DFT results

crystal	symmetry	method	result
ordered SrHf0.5Ti0.5O3	Amm2, orthorhombic	PBEsol	unit cell volume 258.9 Å³; number of atoms in the cell 20; volume per atom 12.94 Å³
Co4ZnSi3	R3, rhombohedral	SevenNet-l3i5 (machine-learned potential)	unit cell volume (hexagonal axes) 269.9 Å³; number of formula units Z 3